We ran r2SCAN+rVV10 on ZrC(100) [Fm-3m] on a TaN(10-10) [P-6m2] substrate and found that its separation work is 1.20 J m⁻², its shortest interatomic distance across the interface is 1.46 Å and its work function of ZrC minus that of TaN is -1.34 eV.

We ran DFT (r2SCAN) on ZnNi9Zr2 (P4/mmm, no. 123) and found that its net magnetic moment μ is 0.10 μ_B/atom.